{"compound": "La6Si2AsI3", "space_group": "C2/m, no. 12", "method": "r2SCAN+rVV10", "ratio of absorption cross-section to particle volume for a small sphere suspended in water at wavelengths of 400 to 700 nm [μm²/μm³]": 12, "ratio of absorption cross-section to particle volume for a small sphere suspended in water at wavelengths of 700 to 1350 nm [μm²/μm³]": 15}
{"compound": "HoGa", "space_group": "Cmcm, no. 63", "method": "r²SCAN", "ratio of absorption cross-section to particle volume for a small sphere suspended in water at wavelengths of 400 to 700 nm [μm²/μm³]": 19, "ratio of absorption cross-section to particle volume for a small sphere suspended in water at wavelengths of 700 to 1350 nm [μm²/μm³]": 6.9}
{"compound": "BaAuGa2Si", "space_group": "Imm2", "method": "r²SCAN", "ratio of absorption cross-section to particle volume for a small sphere suspended in water at wavelengths of 400 to 700 nm [μm²/μm³]": 13, "ratio of absorption cross-section to particle volume for a small sphere suspended in water at wavelengths of 700 to 1350 nm [μm²/μm³]": 6.4}
{"compound": "KLa4Te5", "space_group": "Immm", "method": "r2SCAN+rVV10", "ratio of absorption cross-section to particle volume for a small sphere suspended in water at wavelengths of 400 to 700 nm [μm²/μm³]": 8.9, "ratio of absorption cross-section to particle volume for a small sphere suspended in water at wavelengths of 700 to 1350 nm [μm²/μm³]": 20}
{"compound": "Ba2CuAl4Si3", "space_group": "P-4m2, no. 115", "method": "r²SCAN", "ratio of absorption cross-section to particle volume for a small sphere suspended in water at wavelengths of 400 to 700 nm [μm²/μm³]": 13, "ratio of absorption cross-section to particle volume for a small sphere suspended in water at wavelengths of 700 to 1350 nm [μm²/μm³]": 5.2}
{"compound": "Mg6In5Ga", "space_group": "C2/m, no. 12", "method": "r²SCAN", "ratio of absorption cross-section to particle volume for a small sphere suspended in water at wavelengths of 400 to 700 nm [μm²/μm³]": 7.2, "ratio of absorption cross-section to particle volume for a small sphere suspended in water at wavelengths of 700 to 1350 nm [μm²/μm³]": 1.9}
{"compound": "In8GaBi2", "space_group": "Immm, no. 71", "method": "r²SCAN", "ratio of absorption cross-section to particle volume for a small sphere suspended in water at wavelengths of 400 to 700 nm [μm²/μm³]": 6.6, "ratio of absorption cross-section to particle volume for a small sphere suspended in water at wavelengths of 700 to 1350 nm [μm²/μm³]": 1.6}
{"compound": "Ca3Pd7Zn2", "space_group": "R-3m", "method": "r²SCAN", "ratio of absorption cross-section to particle volume for a small sphere suspended in water at wavelengths of 400 to 700 nm [μm²/μm³]": 20, "ratio of absorption cross-section to particle volume for a small sphere suspended in water at wavelengths of 700 to 1350 nm [μm²/μm³]": 4.8}
{"compound": "Ca4In5Sn2", "space_group": "P2/m", "method": "r²SCAN", "ratio of absorption cross-section to particle volume for a small sphere suspended in water at wavelengths of 400 to 700 nm [μm²/μm³]": 20, "ratio of absorption cross-section to particle volume for a small sphere suspended in water at wavelengths of 700 to 1350 nm [μm²/μm³]": 4.0}
{"compound": "ScRu2Sn", "space_group": "Fm-3m, no. 225", "method": "r²SCAN", "ratio of absorption cross-section to particle volume for a small sphere suspended in water at wavelengths of 400 to 700 nm [μm²/μm³]": 11, "ratio of absorption cross-section to particle volume for a small sphere suspended in water at wavelengths of 700 to 1350 nm [μm²/μm³]": 7.8}
{"compound": "ZrMo", "space_group": "Imma", "method": "r²SCAN", "ratio of absorption cross-section to particle volume for a small sphere suspended in water at wavelengths of 400 to 700 nm [μm²/μm³]": 10, "ratio of absorption cross-section to particle volume for a small sphere suspended in water at wavelengths of 700 to 1350 nm [μm²/μm³]": 4.9}
{"compound": "Y2Ni2Al", "space_group": "Immm, no. 71", "method": "r²SCAN", "ratio of absorption cross-section to particle volume for a small sphere suspended in water at wavelengths of 400 to 700 nm [μm²/μm³]": 20, "ratio of absorption cross-section to particle volume for a small sphere suspended in water at wavelengths of 700 to 1350 nm [μm²/μm³]": 5.6}
{"compound": "LaMgCu", "space_group": "C2/m, no. 12", "method": "r²SCAN", "ratio of absorption cross-section to particle volume for a small sphere suspended in water at wavelengths of 400 to 700 nm [μm²/μm³]": 24, "ratio of absorption cross-section to particle volume for a small sphere suspended in water at wavelengths of 700 to 1350 nm [μm²/μm³]": 5.7}
{"compound": "La3Mg", "space_group": "C2/m, no. 12", "method": "r²SCAN", "ratio of absorption cross-section to particle volume for a small sphere suspended in water at wavelengths of 400 to 700 nm [μm²/μm³]": 16, "ratio of absorption cross-section to particle volume for a small sphere suspended in water at wavelengths of 700 to 1350 nm [μm²/μm³]": 3.4}
{"compound": "YRhBi", "space_group": "Pnma, no. 62", "method": "r²SCAN", "ratio of absorption cross-section to particle volume for a small sphere suspended in water at wavelengths of 400 to 700 nm [μm²/μm³]": 13, "ratio of absorption cross-section to particle volume for a small sphere suspended in water at wavelengths of 700 to 1350 nm [μm²/μm³]": 7.8}
{"compound": "TiNbCP", "space_group": "P63mc, no. 186", "method": "r²SCAN", "ratio of absorption cross-section to particle volume for a small sphere suspended in water at wavelengths of 400 to 700 nm [μm²/μm³]": 13, "ratio of absorption cross-section to particle volume for a small sphere suspended in water at wavelengths of 700 to 1350 nm [μm²/μm³]": 4.9}
{"compound": "V3Ag", "space_group": "Cmmm, no. 65", "method": "r²SCAN", "ratio of absorption cross-section to particle volume for a small sphere suspended in water at wavelengths of 400 to 700 nm [μm²/μm³]": 13, "ratio of absorption cross-section to particle volume for a small sphere suspended in water at wavelengths of 700 to 1350 nm [μm²/μm³]": 3.9}
{"compound": "ZrTa2Tc3", "space_group": "P4/mmm, no. 123", "method": "r²SCAN", "ratio of absorption cross-section to particle volume for a small sphere suspended in water at wavelengths of 400 to 700 nm [μm²/μm³]": 6.6, "ratio of absorption cross-section to particle volume for a small sphere suspended in water at wavelengths of 700 to 1350 nm [μm²/μm³]": 5.4}
{"compound": "SrPdIn2Si", "space_group": "I4mm", "method": "r²SCAN", "ratio of absorption cross-section to particle volume for a small sphere suspended in water at wavelengths of 400 to 700 nm [μm²/μm³]": 13, "ratio of absorption cross-section to particle volume for a small sphere suspended in water at wavelengths of 700 to 1350 nm [μm²/μm³]": 7.5}
{"compound": "AgTeCl", "space_group": "C2/m, no. 12", "method": "r2SCAN+rVV10", "ratio of absorption cross-section to particle volume for a small sphere suspended in water at wavelengths of 400 to 700 nm [μm²/μm³]": 15, "ratio of absorption cross-section to particle volume for a small sphere suspended in water at wavelengths of 700 to 1350 nm [μm²/μm³]": 11}
{"compound": "LaScGa4", "space_group": "P6/mmm, no. 191", "method": "r²SCAN", "ratio of absorption cross-section to particle volume for a small sphere suspended in water at wavelengths of 400 to 700 nm [μm²/μm³]": 14, "ratio of absorption cross-section to particle volume for a small sphere suspended in water at wavelengths of 700 to 1350 nm [μm²/μm³]": 4.4}
{"compound": "LaMgAuIn", "space_group": "F-43m, no. 216", "method": "r²SCAN", "ratio of absorption cross-section to particle volume for a small sphere suspended in water at wavelengths of 400 to 700 nm [μm²/μm³]": 21, "ratio of absorption cross-section to particle volume for a small sphere suspended in water at wavelengths of 700 to 1350 nm [μm²/μm³]": 3.8}
{"compound": "Ba2Au4Ga3Si", "space_group": "P-4m2, no. 115", "method": "r²SCAN", "ratio of absorption cross-section to particle volume for a small sphere suspended in water at wavelengths of 400 to 700 nm [μm²/μm³]": 22, "ratio of absorption cross-section to particle volume for a small sphere suspended in water at wavelengths of 700 to 1350 nm [μm²/μm³]": 5.0}
{"compound": "Pd8Sn2B", "space_group": "Immm, no. 71", "method": "r²SCAN", "ratio of absorption cross-section to particle volume for a small sphere suspended in water at wavelengths of 400 to 700 nm [μm²/μm³]": 21, "ratio of absorption cross-section to particle volume for a small sphere suspended in water at wavelengths of 700 to 1350 nm [μm²/μm³]": 5.3}
{"compound": "Pd5In2Sn", "space_group": "I4/mmm, no. 139", "method": "r²SCAN", "ratio of absorption cross-section to particle volume for a small sphere suspended in water at wavelengths of 400 to 700 nm [μm²/μm³]": 27, "ratio of absorption cross-section to particle volume for a small sphere suspended in water at wavelengths of 700 to 1350 nm [μm²/μm³]": 5.1}
{"compound": "BaAg2ScSe4", "space_group": "I222, no. 23", "method": "r2SCAN+rVV10", "ratio of absorption cross-section to particle volume for a small sphere suspended in water at wavelengths of 400 to 700 nm [μm²/μm³]": 6.0, "ratio of absorption cross-section to particle volume for a small sphere suspended in water at wavelengths of 700 to 1350 nm [μm²/μm³]": 6.0}
{"compound": "NbWMo4", "space_group": "C2/m", "method": "r²SCAN", "ratio of absorption cross-section to particle volume for a small sphere suspended in water at wavelengths of 400 to 700 nm [μm²/μm³]": 9.6, "ratio of absorption cross-section to particle volume for a small sphere suspended in water at wavelengths of 700 to 1350 nm [μm²/μm³]": 4.2}
{"compound": "Sc10Ge3As3", "space_group": "P-62m", "method": "r²SCAN", "ratio of absorption cross-section to particle volume for a small sphere suspended in water at wavelengths of 400 to 700 nm [μm²/μm³]": 15, "ratio of absorption cross-section to particle volume for a small sphere suspended in water at wavelengths of 700 to 1350 nm [μm²/μm³]": 6.0}
{"compound": "HfVFe", "space_group": "Imma", "method": "r²SCAN", "ratio of absorption cross-section to particle volume for a small sphere suspended in water at wavelengths of 400 to 700 nm [μm²/μm³]": 12, "ratio of absorption cross-section to particle volume for a small sphere suspended in water at wavelengths of 700 to 1350 nm [μm²/μm³]": 3.4}
{"compound": "Y3Ir2Ge4", "space_group": "C2/m, no. 12", "method": "r²SCAN", "ratio of absorption cross-section to particle volume for a small sphere suspended in water at wavelengths of 400 to 700 nm [μm²/μm³]": 14, "ratio of absorption cross-section to particle volume for a small sphere suspended in water at wavelengths of 700 to 1350 nm [μm²/μm³]": 6.0}
{"compound": "Au8Si", "space_group": "I4/mmm, no. 139", "method": "r²SCAN", "ratio of absorption cross-section to particle volume for a small sphere suspended in water at wavelengths of 400 to 700 nm [μm²/μm³]": 25, "ratio of absorption cross-section to particle volume for a small sphere suspended in water at wavelengths of 700 to 1350 nm [μm²/μm³]": 2.3}
{"compound": "TaNb5C6", "space_group": "C2/m, no. 12", "method": "r²SCAN", "ratio of absorption cross-section to particle volume for a small sphere suspended in water at wavelengths of 400 to 700 nm [μm²/μm³]": 21, "ratio of absorption cross-section to particle volume for a small sphere suspended in water at wavelengths of 700 to 1350 nm [μm²/μm³]": 5.8}